Computed values

Calculations on rock-salt CrC ((110)-plane biaxial strain: -1.6%) with DFT-LDA yield a N(E) within ~0.2 eV of EF of 1.012 states/eV per atom, a mean carrier speed at the Fermi energy of 3.229 10⁵ m/s, a highest spin moment of any atom of 0.000 μB, a strain energy Es of 8.362 meV atom⁻¹ and a direction-averaged in-plane stress σip (positive for tension) of -10.30 GPa.
Calculations on CaMg2As2O8 (R-3) with SevenNet-0 (machine-learned potential) (remark: without LO-TO splitting) yield an ω_max(Γ) of 876 cm-1.
Calculations on Re2OBr8 (P-1) with r2SCAN+rVV10 yield a principal EFG component Vzz at the Re site of 4.77 ×10²¹ V/m², an EFG asymmetry (Re) of 0.29, a magnitude of CQ(Re) of 224 MHz, a highest nuclear quadrupole resonance frequency of rhenium of 66.1 MHz, a principal EFG component Vzz at the O site of 3.08 ×10²¹ V/m² and an EFG asymmetry (O) of 0.33.
With r2SCAN meta-GGA, we obtain for TbPdSb (P63/mmc) a dNN(Pd–Sb) of 2.62 Å and a dNN(Tb–Pd) of 3.25 Å.
With HSE06 hybrid DFT, we obtain for Mg30CoAlO32 (P4/mmm) a calculated bandgap energy of 2.63 eV.
With r2SCAN meta-GGA, we obtain for the Se-vacancy pair (Se_S–Va_Mo) in 2H-MoS2 (P63/mmc) a lowest energy found relative to the nearest-neighbour configuration for defects 3.98 Å apart in charge state 0 of 0.17 eV, a lowest energy found relative to the nearest-neighbour configuration for defects 4.61 Å apart in charge state 0 of 0.19 eV and a lowest energy found relative to the nearest-neighbour configuration for defects 5.08 Å apart in charge state 0 of 0.20 eV.
With r2SCAN+rVV10, we obtain for YNiSb(100) on top of Mg3NF3(100) a work of interfacial separation of 0.99 J/m2, a shortest interatomic distance across the interface of 1.90 Å and an interface dipole of 1.18 eV.
Calculations on ScCu2Zn2Ga2 (C2/m) with r2SCAN meta-GGA yield a smallest copper–copper separation d_min of 2.44 Å, a dNN(Cu–Zn) of 2.49 Å, a dNN(Zn–Ga) of 2.52 Å and a dNN(Sc–Ga) of 2.84 Å.
Calculations on HfZrIn2 (Cmmm) with r2SCAN meta-GGA yield a 400–700 nm absorption cross section per volume of a sphere in water in the small-particle limit of 14 μm²/μm³ and a 700–1350 nm absorption cross section per volume of a sphere in water in the small-particle limit of 6.8 μm²/μm³.
With DFT (PBEsol), we obtain for Ti8SiC3 (R-3m) ((10-10)-plane biaxial strain: -1.2%) a volume per atom of 14.2 Å³ per atom.
With HSE06 hybrid DFT, we obtain for LiUTiS4 (Imma) a calculated smallest direct band-gap energy Eg,dir of 1.55 eV.
Calculations on HgP2 (Pna21) with r2SCAN + SOC yield an undoped Seebeck coefficient at 900 K in the density-of-states scattering model of 96 μV K⁻¹.